Calculated properties

α-strontium metasilicate, native Si interstitial / hybrid DFT (HSE06) (remark: further charges may be stable) / (4+/2+) thermodynamic transition level above the valence band edge 2.65 eV / (4+/2+) thermodynamic transition level below the conduction band edge 3.77 eV / (2+/+) thermodynamic transition level above the valence band edge 4.57 eV / (2+/+) thermodynamic transition level below the conduction band edge 1.85 eV / (+/0) thermodynamic transition level above the valence band edge 4.81 eV / (+/0) thermodynamic transition level below the conduction band edge 1.61 eV
U3Cs2Po2O14 (No. 2) / DFT (r2SCAN) / hull distance 20 meV atom⁻¹ / atomisation energy per atom 5.46 eV/atom / calculated density 6.71 g/cm3 / formation energy per atom including spin-orbit coupling -2.482 eV/atom
Yb (111)/ε-GaSe (0001) / r2SCAN+rVV10 / shortest nearest-neighbour distance across the interface 3.01 Å / interfacial dipole shift -1.29 eV
HfSiC2 (No. 186) / DFT (PBEsol) (remark: doubtful) / static dielectric constant κ 18.8